Simulation summary

With GAM, we obtain for Ta3Pb [P4/mmm, no. 123] a cell volume V of 77.96 Å³ and a number of formula units Z of 1. With DFT-PBEsol, we obtain for BaSnS2 [P2_1/c, no. 14] a cell volume V of 447.8 Å³ and a number of atoms in the cell of 16. Calculations on perovskite yttrium orthoferrite with hybrid DFT (HSE06) yield a cell volume V of 224.0 Å³, a number of formula units Z of 4 and a volume per atom of 11.20 Å³. Calculations on Mo2RhIr [Pmmm, no. 47] with PET-OMAD-S (machine-learned potential) yield a cell volume V of 57.60 Å³ and a number of atoms in the cell of 4. With DFT (r2SCAN), we obtain for Hf6N5 [C2/m, no. 12] a cell volume V (Z = 2) of 277.4 Å³ and a volume per atom of 12.61 Å³. With DFT (r2SCAN), we obtain for Y2HfO5 [Pnma] a cell volume V of 374.1 Å³ and a number of formula units Z of 4. With r2SCAN+D3(BJ)+SOC, we obtain for HfSn3S6Te2 [P3m1, no. 156] a cell volume V (12 atoms) of 299.3 Å³. Calculations on InAl4Sb5 [Cm] with DFT (LDA) yield a cell volume V (20 atoms) of 593.9 Å³. With DFT (r2SCAN), we obtain for Mo2Co [I4/mcm, no. 140] a cell volume V (12 atoms) of 165.9 Å³. With r2SCAN+rVV10, we obtain for ilmenite-type zinc metatitanate a cell volume V (hexagonal axes, 30 atoms) of 306.6 Å³. Calculations on potassium hydrogen sulfide (KHS) [Cmcm, no. 63] with DFT-PBEsol yield a cell volume V of 262.3 Å³ and a number of formula units Z of 4. Calculations on hexagonal iron(II) selenide [P6_3/mmc, no. 194] with DFT-PBEsol yield a cell volume V (4 atoms) of 59.03 Å³ and a volume per atom of 14.76 Å³. Calculations on Y3CN [Fddd] with DFT (r2SCAN) yield a cell volume V (Z = 16) of 1545 Å³ and a volume per atom of 19.31 Å³. With DFT (r2SCAN), we obtain for Ba2SrV2O8 [R-3m, no. 166] a cell volume V (hexagonal axes) of 601.0 Å³ and a number of formula units Z of 3. Calculations on Tl3(SO4)F [Fm-3m, no. 225] with r2SCAN+rVV10 yield a cell volume V of 1343 Å³ and a number of formula units Z of 8. With r2SCAN+D3(BJ)-ATM, we obtain for Cs2Li4UO6 [P-3m1] a cell volume V (13 atoms) of 189.0 Å³.